Computed values

* CoCrO₃ [R3c, #161], transition: Curie: r2SCAN energy of the spin-disordered state relative to the magnetically ordered state 24 meV per spin, local magnetic moment size in the magnetically disordered state relative to the ordered state 99 %, pressure change on spin disordering 0.0 GPa
* Ca₃Mn₂P₂F₄ [I4/mmm, #139], transition: Néel: r2SCAN energy of the spin-disordered state relative to the magnetically ordered state 219 meV per spin, local magnetic moment size in the magnetically disordered state relative to the ordered state 100 %, pressure change on spin disordering 0.4 GPa
* CrTiO₃ [Cc, #9], transition: Curie: r2SCAN energy of the spin-disordered state relative to the magnetically ordered state 115 meV per spin, local magnetic moment size in the magnetically disordered state relative to the ordered state 104 %, pressure change on spin disordering 1.9 GPa